Q: What does PET-OMat-S (machine-learned potential) give for intermetallic TaTi2Al6 in C222?
A: The cell volume (Z = 2) is 302.6 Å³.

Q: What does vdW-DF-C09 give for Hf3Ge3N8 in R3?
A: The cell volume (hexagonal axes, Z = 3) is 559.5 Å³.